First-principles data

r2SCAN+D3(BJ) gives C$_7$H$_{11}$NO$_4$ [P2$_1$] a cell volume V (46 atoms) of 359.8 Å³.

r2SCAN predicts that Sn$_2$Zn$_2$Se$_3$Te [P4mm] has a cell volume V of 198.1 Å³ and a number of atoms in the cell of 8.

r2SCAN predicts that Al$_5$Cu$_5$Sr$_2$ [Cmmm] has a cell volume V of 420.0 Å³ and a number of atoms in the cell of 24.

PBEsol+U gives V$_2$LaBaO$_5$ [P4/mmm] a cell volume V (9 atoms) of 122.4 Å³.

r2SCAN gives SnRa$_4$Se$_2$ [I4$_1$/amd] a cell volume V of 1309 Å³ and a number of atoms in the cell of 28.

r2SCAN gives In$_2$Au$_3$Ag$_3$ [C2] a cell volume V (Z = 4) of 588.1 Å³ and a volume per atom of 18.38 Å³.

r2SCAN gives AlAsF$_8$ [C2/m] a cell volume V (Z = 6) of 729.6 Å³.

r2SCAN+rVV10 gives In$_2$SbP [Cm] a cell volume V of 475.5 Å³ and a number of atoms in the cell of 16.

PET-OMAD-S (machine-learned potential) gives YZrSb2 [R-3m] a cell volume V (hexagonal axes) of 312.1 Å³ and a number of atoms in the cell of 12.

GFN1-xTB (tight binding) gives alpha-Sn a cell volume V of 275.4 Å³ and a number of atoms in the cell of 8.

HSE06 predicts that Cs$_2$GeCl$_5$Br [I4mm] has a cell volume V (Z = 2) of 592.4 Å³ and a volume per atom of 32.91 Å³.

LDA predicts that Ge$_2$SbGaTe$_5$ [P3m1] has a cell volume V of 243.3 Å³ and a number of atoms in the cell of 9.

r2SCAN gives MnCo4Ni5 [Cmmm] a cell volume V (20 atoms) of 218.0 Å³ and a volume per atom of 10.90 Å³.

PBEsol gives ZnSnSe$_2$ [P$\bar{4}$m2] a cell volume V (Z = 1) of 115.1 Å³ and a volume per atom of 28.78 Å³.

PBEsol predicts that MgCu2-type SrAl2 [Fd-3m] has a cell volume V of 552.1 Å³ and a number of formula units Z of 8.

PET-OMat-S (machine-learned potential) predicts that SiSn [Imm2] has a cell volume V of 333.3 Å³ and a number of formula units Z of 6.